crystal, space group, method, result
strontium tetrasulfide (SrS₄), "P2/m, No. 10", TM, cell volume 119.9 Å³; number of atoms in the cell 5
Cd₆SeS₃Te₂, "C2, No. 5", PBEsol, cell volume 676.4 Å³; number of atoms in the cell 24
aluminum phosphide (AlP), "P6₃/mmc, No. 194", HSE06, cell volume (4 atoms) 78.48 Å³
ZnGa₂S₂Te₂, "C2, No. 5", r2SCAN+D3(BJ)-ATM, cell volume 357.3 Å³; number of formula units Z 2; volume per atom 25.52 Å³
cesium gallium oxide CsGaO₂, "C2/m, No. 12", rMS-RPBEl, cell volume (8 atoms) 121.8 Å³
La8Ga2Ti2O19, P-1, r2SCAN, cell volume (62 atoms) 983.3 Å³
MgCd3Te4, Cm, PBE, cell volume 568.7 Å³; number of formula units Z 2; volume per atom 35.55 Å³
ordered Ga₀.₅Al₀.₂₅In₀.₂₅As₀.₇₅Sb₀.₂₅, "Cm, No. 8", r2SCAN, cell volume 409.7 Å³; number of atoms in the cell 16